Calculated properties

Compound, Space group, Case, Theory, Remark, Result
T1-pentamolybdenum trisilicide, -, for T = 600 K, DFT-r2SCAN, "metallic, and in good metals electrons carry most of the heat; by r2SCAN, their part is 17 W/(m K) at 300 K; the lattice part leaves out scattering by electrons, so may be too high", κ_lat 7.6 W/(m K); κL (isotopically pure) 8.0 W/(m K); κL at 100 nm grain size 5.5 W/(m K); phononic thermal diffusivity 2.7 mm²/s; constant-volume volumetric heat capacity ρc_v 2.82 MJ/(m³ K); anharmonic phonon linewidth as a percentage of phonon frequency (weighted by heat capacity) 1.3
Sc2Ge3, Immm, -, DFT-r2SCAN, -, shear modulus G 48.9 GPa; elastic modulus (E) 124 GPa; Poisson's ratio 0.27; volumetric mass density 5.41 g/cc; K 87.1 GPa; A^U 0.46
Ba3Sc2WO9, P-3m1, "(10-10)-oriented surface, top layer half a layer of O, then BaSc, from the bulk band edges", DFT-r2SCAN, -, surface electron affinity χ 3.40 eV
Sc2Co4Ga3, Cmce, -, DFT-r2SCAN, -, Bader volume averaged over Sc sites 11.2 Å3; Bader volume averaged over Co sites 15.0 Å3; Bader volume averaged over Ga sites 15.7 Å3
P4/mmm TiAl(110) on Fd-3m ZnAl2O4(100), -, -, r2SCAN+rVV10, -, shortest interatomic distance across the interface 1.83 Å; potential step due to the interface dipole -1.32 eV
KZnAs, P-6m2, -, r2SCAN+rVV10, -, shear modulus G 26 GPa; elastic modulus (E) 64 GPa
MnInAs, P4/nmm, -, DFT-r2SCAN, -, enthalpy of formation -0.22 eV per atom
BiGa3(BO3)4, R32, -, DFT-r2SCAN, -, no 1.958; refractive index nc (E ∥ c) 1.859
Li2TaNbIr2Al2, P-4m2, -, DFT-r2SCAN, -, quadrupole asymmetry parameter for niobium 0.00; magnitude of CQ(Nb) 1.40 MHz; maximum niobium nuclear quadrupole resonance (NQR) frequency 0.233 MHz
Gd2MoO2, I4/mmm, -, MVS, -, net spin moment 3.60 μ_B/atom
CrCoNi6, Amm2, -, DFT-r2SCAN, -, principal EFG component Vzz at the Cr site -0.35 ×10²¹ V/m²; quadrupole asymmetry parameter for chromium 0.24; magnitude of CQ(Cr) 1.29 MHz; maximum chromium nuclear quadrupole resonance (NQR) frequency 0.649 MHz; principal EFG component Vzz at the Co site 3.06 ×10²¹ V/m²; quadrupole asymmetry parameter for cobalt 0.09
Ta5Cr, C2/m, -, PET-OMat-S (machine-learned potential), -, enthalpy of formation 0.03 eV per atom
Fd-3m C(100) on P-6m2 WC(10-10), -, -, r2SCAN+rVV10, an idealized interface; this method failed its lab check, ion-relaxed inverse interfacial capacitance Ci⁻¹ -1.7 m²/F; ΔEOT in the static (relaxed-ion) limit -0.6 Å
CeTcIrSi2, I-4m2, -, DFT-r2SCAN, -, average interband ε₂ between 800 and 2500 nm 35
Ba2NiAuAs2, P-6m2, -, r2SCAN+rVV10, -, compression modulus 65 GPa
C10H10Cl6N2Os, Ibam, -, r2SCAN+rVV10, -, average volume per atom 12.3 Å³/atom
F-43m InP(110) deposited on Ia-3d Gd3Ga5O12(110), -, -, r2SCAN+rVV10 with HSE06 band edges, 4f levels left out, VBO (InP relative to Gd3Ga5O12) 2.22 eV; CBO (InP relative to Gd3Ga5O12) -1.59 eV
I4/mmm SrGa4(101) on Pnma LaInO3(001), -, -, r2SCAN+rVV10 with HSE06 band edges, this method failed a lab check: a barrier's change between two metals on one substrate, ΦBn 1.20 eV; ΦBp 3.15 eV
In2O3, R-3, -, r2SCAN+D3(BJ)-ATM, -, static dielectric constant ε0 11.2
K2NiF4-type Ba2ZrS4, -, "V_S, Wyckoff position 4e at (0, 0, 0.16)", DD-RSH-CAM, "further charges may be stable; The perfect crystal gains by a distortion that a defect or a carrier set off in another calculation, so it is probably unstable at 0 K, and these numbers are for the undistorted form", (2+/+) charge transition level above the VBM 1.71 eV; (2+/+) charge transition level below the CBM 0.01 eV; (+/0) charge transition level above the VBM 1.72 eV; donor ionization energy (+/0) 0.00 eV
copper(I) gallium oxide, Pna21, p-type conduction, r2SCAN + SOC, "The undoped crystal's own electrons and holes change the coefficient by 10 μV/K or more up to 10²⁰ per cm³ at 600 K and up to 10²¹ at 900 K, and the second set's often at heavier doping and lower temperature too. Those values, of which some even have their sign reversed, hang on the gap, and on giving electrons and holes the same relaxation time. r2SCAN usually makes a gap too narrow. HSE06 gives these bands a gap of 1.53 eV; The holes are so heavy that they may hop rather than move in bands, which the calculation assumes", Seebeck coefficient at 900 K and a carrier concentration of 1e+18 cm⁻³ -292 uV/K; Seebeck coefficient at 900 K and a carrier concentration of 1e+19 cm⁻³ -298 uV/K; Seebeck coefficient at 900 K and a carrier concentration of 1e+20 cm⁻³ -262 uV/K; Seebeck coefficient at 900 K and a carrier concentration of 1e+21 cm⁻³ 284 uV/K
Ba3Ir2NbO9, P63/mmc, -, DFT-r2SCAN, -, me* (DOS) 5.4 m₀; effective density of states for electrons at T = 300 K 3.1e+20 cm^-3; energy separation to the next conduction band of the same spin 0.00 eV; mh 2.4 m₀; hole density-of-states effective mass 2.6 m₀; valence-band effective DOS at 300 K 1.1e+20 cm^-3
Cs2MnSe3, Cmcm, -, r2SCAN+rVV10, -, principal EFG component Vzz at the Cs site 5.66 ×10²¹ V/m²; quadrupole asymmetry parameter for cesium 0.54; magnitude of CQ(Cs) 0.470 MHz; maximum cesium nuclear quadrupole resonance (NQR) frequency 0.098 MHz; principal EFG component Vzz at the Mn site -1.64 ×10²¹ V/m²; quadrupole asymmetry parameter for manganese 0.40
Rb2ZnSeS, P21/m, -, r2SCAN+rVV10, -, mh* (∥ b) 0.41 m₀; hole effective mass along the c axis 8.1 m₀